First-principles data

Q: What does TPSS give for GaSrBa2O (P4/mmm, no. 123)?
A: The N(E) within ~0.4 eV of E_F is 0.674 states/eV per atom.

Q: What does MS-B86bl give for Y6ZnAg (I4/mmm)?
A: The N(E) within ~0.4 eV of E_F is 1.340 states/eV per atom and the Y3Zn–Y3Ag mixing energy (P4/mmm endmembers as reference) is 1.426 meV atom⁻¹.